MgPt5Zn2 in I4/mmm
functional: r²SCAN
convex hull distance ΔE_hull: 24 meV atom⁻¹
energy of cohesion: 4.74 eV per atom
DOS at the Fermi level: 0.45 per eV per atom
band value of the electronic specific heat coefficient: 8.48 mJ/(mol K²)
density: 15.94 g/cm³
spin-orbit-corrected formation energy per atom: -0.575 eV per atom

RuAl4Ni5 in P3m1
functional: PBEsol+DMFT
electronic heat capacity coefficient: 43.05 mJ/(mol K²)

CrN in Cmcm
functional: r²SCAN
heat capacity Cv at 50 K: 1.4 J/(mol K)
heat capacity Cv at 100 K: 9.0 J/(mol K)
heat capacity Cv at 200 K: 25.4 J/(mol K)
heat capacity Cv at 298 K: 35.2 J/(mol K)
heat capacity Cv at 600 K: 45.4 J/(mol K)
heat capacity Cv at 1000 K: 48.2 J/(mol K)
experimental value: CrN (Fm-3m): heat capacity = 11 cal/(mol K) (298 K)

Ga4As3P in Cm
functional: PET-OMAD-S (machine-learned potential)
mean linear thermal expansivity at room temperature: 5.647 ppm/°C
heat-capacity-weighted average of the mode Grüneisen parameters at room temperature: 0.654
Cp(300 K): 184.80 J/(mol K)
entropy at 298.15 K: 258.88 J/(mol K)

Ta16C8SbAs7 in P-6m2
functional: r²SCAN, harmonic
upper-to-lower edge frequency ratio of the lowest phonon band gap (r2SCAN, 1 if no gap): 2.07
r2SCAN-calculated energy of zero-point motion: 49.2 meV atom⁻¹
r2SCAN phonon entropy Sph(298 K): 861 J/(mol K)

VPd8 in I4/mmm
functional: r²SCAN
convex hull distance ΔE_hull: 0.0 meV atom⁻¹
energy of cohesion: 4.34 eV per atom
DOS at the Fermi level: 1.02 per eV per atom
band value of the electronic specific heat coefficient: 21.60 mJ/(mol K²)
density: 11.36 g/cm³

WC-type HfS in P-6m2
functional: r²SCAN, quasi-harmonic to first order, at constant pressure, with the electrons' part, if any
r2SCAN isobaric heat capacity at room temperature: 45.0 J/(mol K)

Ag3Au4Ge in I4/mmm
functional: r²SCAN
convex hull distance ΔE_hull: 84 meV atom⁻¹
energy of cohesion: 3.25 eV per atom
DOS at the Fermi level: 0.27 per eV per atom
band value of the electronic specific heat coefficient: 5.20 mJ/(mol K²)
density: 14.07 g/cm³
spin-orbit-corrected formation energy per atom: 0.024 eV per atom

CuMgO2 in Cmme
functional: r²SCAN
S_vib(50 K): 2.0 J/(mol K)
S_vib(100 K): 12.4 J/(mol K)
S_vib(200 K): 42.8 J/(mol K)
S_vib(298 K): 71.2 J/(mol K)
S_vib(600 K): 132.4 J/(mol K)
S_vib(1000 K): 181.2 J/(mol K)

BaPt4Zn6 in P-6m2
functional: r²SCAN
convex hull distance ΔE_hull: 64 meV atom⁻¹
energy of cohesion: 3.61 eV per atom
DOS at the Fermi level: 0.36 per eV per atom
band value of the electronic specific heat coefficient: 9.2 mJ/(mol K²)
density: 11.3 g/cm³
spin-orbit-corrected formation energy per atom: -0.530 eV per atom

CsTbS2 in R-3m
functional: r²SCAN+rVV10
heat capacity Cv at 50 K: 37.2 J/(mol K)
heat capacity Cv at 100 K: 66.8 J/(mol K)
heat capacity Cv at 200 K: 88.4 J/(mol K)
heat capacity Cv at 298 K: 94.4 J/(mol K)
heat capacity Cv at 600 K: 98.4 J/(mol K)
heat capacity Cv at 1000 K: 99.2 J/(mol K)

CsCl-type RuSi in Pm-3m, -3.6% uniaxial strain along [111]
functional: PBEsol+DMFT
electronic heat capacity coefficient: 0.466 mJ/(mol K²)